Calculated properties

HSE06 gives NiCO4 (P21) a clamped-ion dielectric permittivity ε(∞) of 2.99, a refractive index n of 1.73, a linear birefringence of 0.145, a normal-incidence reflectivity from ε$_∞$ of 0.071 and an electronic part of the polarisability (α$_{el}$) of 5.98 Å³ per formula unit. r2SCANh predicts that Cu2CdSiS4 (Pmn21) has a clamped-ion dielectric permittivity ε(∞) of 6.15, a lowest optical phonon frequency at Γ of 53 cm-1 and a maximum zone-center phonon frequency with LO-TO splitting of 551 cm-1.